Ca2 N4 Ti1 Zr1 (111) surface (space group #10), 2 N termination above Ca$_{2}$ZrTi, from the bulk band edges by HSE06 → E$_{vac}$ − E$_{CBM}$ 2.6 eV
SrMgSi (space group Pnma), (100) surface, 15.5 Å film by TASK → E$_{vac}$ − E$_{CBM}$ 3.7 eV
Al3 As3 Ga2 Sb2 (100) surface (space group #44), film 8.3 angstroms in thickness by PBEsol → E$_{vac}$ − E$_{CBM}$ 4.2 eV
cubic double perovskite Sr$_{2}$GaSbO$_{6}$ (100) surface, Sr$_{2}$O$_{2}$ termination above GaSbO$_{4}$, from the bulk band edges by r²SCAN → E$_{vac}$ − E$_{CBM}$ 2.4 eV
CH$_{3}$O$_{3}$PPb (11$\bar{2}$0) surface (space group #148), H termination above half a plane of H and C, from the bulk band edges by r2SCAN+rVV10 → E$_{vac}$ − E$_{CBM}$ 1.8 eV
GaSb (space group P42/mnm), (001) surface, 8.7 Å film by vdW-DF-cx → E$_{vac}$ − E$_{CBM}$ 4.0 eV [experiment: GaSb (zinc blende, F-43m): surface electron affinity 4.06 eV]
Cd1 O3 V1 (100) surface (space group #62), film 14.3 angstroms in thickness by HSE06 → E$_{vac}$ − E$_{CBM}$ 2.6 eV
P6 Sn2 Sr5 (110) surface (space group #55), Sr termination above P, Sr and SnP$_{2}$, from the bulk band edges by HSE06 → E$_{vac}$ − E$_{CBM}$ 1.1 eV
Bi1 Ga1 Sb2 Te6 (space group #8), nanosheet, 2-layer slab by rVV10 → E$_{vac}$ − E$_{CBM}$ 4.7 eV
Hg2 Mg1 Te5 Zn2 (100) surface (space group #119), film 4.5 angstroms in thickness by r²SCAN → E$_{vac}$ − E$_{CBM}$ 3.5 eV
Ag1 In1 Mo2 O8 (10$\bar{1}$2) surface (space group #164), O (out of MoO$_{4}$) termination above MoO$_{3}$ (out of MoO$_{4}$) and AgIn, from the bulk band edges by HSE06 → E$_{vac}$ − E$_{CBM}$ 3.7 eV
Cd1 Mg1 P4 Sn2 (001) surface (space group #82), half a plane of P termination above MgSn, from the bulk band edges by r2SCAN+rVV10 → E$_{vac}$ − E$_{CBM}$ 4.2 eV
K4Ti3S14 (space group C2/c), (20-1) surface, ending in half a plane of K2S4 over S, Ti, S, S, S, K, S, Ti, S, K, S, S, S, Ti, S, K2S4 and S, from the bulk band edges by HSE06 → E$_{vac}$ − E$_{CBM}$ 3.1 eV
cubic double perovskite Sr$_{2}$AlSbO$_{6}$ (100) surface, AlSbO$_{4}$ termination above Sr$_{2}$O$_{2}$, from the bulk band edges by HSE06 → E$_{vac}$ − E$_{CBM}$ 2.6 eV
B2 Ca2 O5 (10$\bar{3}$) surface (space group #14), O (out of CaBO$_{4}$) termination above CaBO$_{3}$ (out of CaBO$_{4}$) and CaBO, from the bulk band edges by HSE06 → E$_{vac}$ − E$_{CBM}$ 0.3 eV
high-pressure δ-V$_{2}$O$_{5}$ (111) surface, O termination above O and O, from the bulk band edges by r²SCAN → E$_{vac}$ − E$_{CBM}$ 6.3 eV [experiment: V2O5 (Pmmn): surface electron affinity 6.46 eV]